Simulation summary

According to WC, FePt3Co2 in Pmmm, No. 47 (remark: another spin order may be lower) has a total magnetization of 7.97 μB per formula unit. At the PBEsol+SOC level, TaMn2Co3 in Cmmm shows a net moment of 9.73 μB/formula unit. At the rMS-RPBEl level, Co3Ni in P4/mmm, No. 123 shows a magnetic moment of 5.97 μB per formula unit. At the r²SCAN level, Ti4Au2Al3 in I4/mmm, No. 139 (remark: the magnetic order is undecided) shows a total spin moment of 0.00 μB per formula unit.